DFT results

Fe₄AlSi₃ [No. 123], -0.8% biaxial strain in the (100) plane by PBEsol -> density of states within about 0.2 eV of the Fermi level 0.437 states/eV per atom, energy relative to the unstrained cell 2.246 meV/atom, mean in-plane stress, positive in tension -4.314 GPa
TaMnRuRh [No. 216] by r2SCAN (remark: metallic, and in good metals electrons carry most of the heat) -> bulk over shear modulus 2.16, longitudinal sound speed 5.53 km/s, transverse sound speed 2.96 km/s, mean sound speed 3.31 km/s, Debye temperature 400 K, minimum lattice thermal conductivity 1.1 W/(m K)
GaAl₆P₇ [No. 160] by PBEsol -> static dielectric constant 10.8
Au₄In₂Si [No. 11] by r2SCAN -> volume 20.7 Å³ per atom
C₁₆H₁₂N₂OS [No. 2] by r²SCAN+rVV10 shifted to the HSE06 gap -> refractive index at 589 nm (at 48° from a) 1.80, refractive index at 589 nm (at 17° from c) 1.91, refractive index at 589 nm (at 42° from b) 2.05
FrGdMo2O8 [P-3m1] by HSE06 -> calculated band gap 5.53 eV
CoNi₈Ir₂ [No. 12] by r2SCAN -> field gradient Vzz (Co) -2.51 ×10²¹ V/m², quadrupole coupling size (Co) 25.5 MHz, highest NQR line (Co) 5.05 MHz
Fe3InO6 [Ia-3], temperature: 300, grain: 50 by r²SCAN+U (remark: without scattering by spins) -> lattice thermal conductivity in its best direction at 300 K by the Boltzmann equation in r2SCAN+U 6.27 W/(m K), mean lattice thermal conductivity with one isotope of each element at 300 K by the Boltzmann equation in r2SCAN+U 6.30 W/(m K), lattice thermal conductivity along a at 300 K by the Boltzmann equation in r2SCAN+U 6.27 W/(m K), lattice thermal conductivity along b at 300 K by the Boltzmann equation in r2SCAN+U 6.27 W/(m K), lattice thermal conductivity along c at 300 K by the Boltzmann equation in r2SCAN+U 6.27 W/(m K)
LaZrPt₂Ge₂ [No. 164] by PBEsol -> density 10.79 g/cm³, mean distance to the nearest neighbour 2.700 Å, lattice constant a 4.363 Å, lattice constant c 7.145 Å, mean distance from the Zr site to its 12 nearest neighbours 2.909 Å
PbSc₃Te₆ [No. 12] by r2SCAN -> density 5.47 g/cm³, energy above competing phases 49 meV/atom, cohesive energy 3.98 eV/atom, states at Fermi level 0.27 per eV per atom
Mo0.75W0.25Te2 on ZrSeS by r²SCAN+rVV10 with HSE06 band edges (remark: unreliable, as it has next to no gap) -> electron barrier from the lower sheet into the upper 1.069 eV
Sr2InSbO6 [P21/c] by r2SCAN -> elastic constant (C11) 249 GPa, elastic constant (C12) 108 GPa, elastic constant (C13) 113 GPa, elastic constant (C22) 243 GPa, elastic constant (C23) 96.4 GPa, elastic constant (C33) 253 GPa
trigonal Sb₂Te(0001) on an orthorhombic Pd₃Te₂(021) substrate by r²SCAN+rVV10 -> shortest distance across 2.60 Å
P2/c ZnWO4(110) on P21/c As2Se3(010) by r²SCAN+rVV10 -> work of separation 0.19 J/m², shortest distance across 2.93 Å, interface dipole 0.14 eV
La₃Cu₇Si₄ [No. 12] by r2SCAN -> states at the Fermi level per eV per atom of its element (La 5d) 0.63, states at the Fermi level per eV per atom of its element (La 4f) 0.067, states at the Fermi level per eV per atom of its element (Cu 3d) 0.095, states at the Fermi level per eV per atom of its element (Si 3p) 0.34
CrHf₃Se₆ [No. 148] by r2SCAN -> sizes of spin moments (with spin-orbit coupling, Cr) 3.73 μB
C17H9F4N [P-1] by r²SCAN+rVV10 -> electron mass (at 3° from b) 7.1 m_e, electron mass (at 25° from [101]) 32 m_e, electron mass (at 21° from [10−1]) 49 m_e
Ag₂GaBS₄ [No. 82] by the study of doping limits (r²SCAN, against HSE06's band edges) -> n-type doping limit below the conduction-band bottom 1.44 eV, p-type doping limit above the valence-band top -0.11 eV, higher doping limit 1.44 eV
K₂NaMnO₄ [No. 70] by r²SCAN+U -> bulk over shear modulus 1.86, longitudinal sound speed 5.05 km/s, transverse sound speed 2.83 km/s, mean sound speed 3.15 km/s, Debye temperature 375 K, minimum lattice thermal conductivity 0.96 W/(m K)
Ca₂VO₄ [No. 55], (201) facet, top layer Ca, then O by r²SCAN+U -> filled surface states above valence top 0.65 eV, tensile surface stress averaged over directions 0.7 N/m
Sr₄S₃ [No. 166] by HSE06 (remark: doubtful: it includes the strain energy of another functional's geometry) -> formation energy -1.96 eV per atom
Tc₃Mn₂C [No. 213] by r2SCAN -> formation energy -0.08 eV per atom
AuBiOSe [No. 4], N replacing O (N_O) (site 1 of 2), 1 in 8 by PBEsol -> lattice constant a 5.629 Å, lattice constant b 5.686 Å, lattice constant c 10.49 Å, mean distance from the doped site to its 8 nearest neighbours 2.572 Å, change in volume per atom 0.872 %
Sr₂Au [No. 58] by r2SCAN -> formation energy -0.59 eV per atom
Cs₃RbLi₂P₂ [No. 6] by HSE06 -> lowest optical phonon at the zone centre (negative if imaginary) 35.75 cm⁻¹
TaNbCo₂Cu₂ [No. 8], neutral Co antisite on the Nb site (Co_Nb) (next to 3 Co, 9 Cu, 1 Nb and 3 Ta), 36-atom cell, from the pure elements by r2SCAN -> formation energy 0.13 eV
Ba₃Fe₃Si₂TaO₁₄ [No. 150], neutral Fe self-interstitial (Feᵢ), 46-atom cell by PBEsol (remark: not the ground state) -> net spin moment of the cell 32 μB, largest spin moment on one atom 3.645 μB
Co₃O₂F₄ [No. 2] by r²SCAN+U -> magnetisation 0.35 T
antiperovskite Sc₃InC [No. 221] by r²SCAN + spin-orbit coupling (remark: The undoped crystal's own electrons and holes change the coefficient by 10 μV/K or more up to 10²⁰ per cm³ at 300 K, up to 10²⁰ at 600 K and up to 10²¹ at 900 K, and the second set's often at heavier doping and lower temperature too. Those values, of which some even have their sign reversed, hang on the overlap, and on giving electrons and holes the same relaxation time. r2SCAN can close a real gap. HSE06 gives these bands no gap) -> undoped carriers of each sign (300 K) 9.1e+19 per cm³, undoped carriers of each sign (600 K) 1.6e+20 per cm³, undoped carriers of each sign (900 K) 2.7e+20 per cm³
LiH2F3 [Pnma] by r²SCAN+rVV10 -> hole mass (along b) 2.0 m_e, hole mass (along c) 13 m_e, hole mass (along a) 19 m_e
AlTe [No. 160] by r²SCAN+rVV10 and r²SCAN -> mean longitudinal polar phonon 36 meV
monoclinic LaS₂, hole transport by r²SCAN + spin-orbit coupling (remark: The undoped crystal's own electrons and holes change the coefficient by 10 μV/K or more up to 10¹⁸ per cm³ at 900 K, and the second set's often at heavier doping and lower temperature too. Those values hang on the gap, and on giving electrons and holes the same relaxation time. r2SCAN usually makes a gap too narrow. HSE06 gives these bands a gap of 1.33 eV) -> Seebeck coefficient at 300 K (doping 1e+18 per cm³) 586 μV/K, Seebeck coefficient at 300 K (doping 1e+19 per cm³) 389 μV/K, Seebeck coefficient at 300 K (doping 1e+20 per cm³) 198 μV/K, Seebeck coefficient at 300 K (doping 1e+21 per cm³) 40 μV/K